Calculated properties

Crystal  Symmetry  Functional  Result
Na3Mn2TiS6  C2/m  r²SCAN  unit cell volume 449.3 Å³; number of formula units Z 2; volume per atom 18.72 Å³
Ag2GeS2Te  Imm2  LDA  unit cell volume (Z = 2) 285.0 Å³
AuPd5As  P4/mmm  GGA-PBEsol  unit cell volume 109.0 Å³; number of formula units Z 1
MgAl7  P-6m2  GGA-PBE  unit cell volume (Z = 1) 138.1 Å³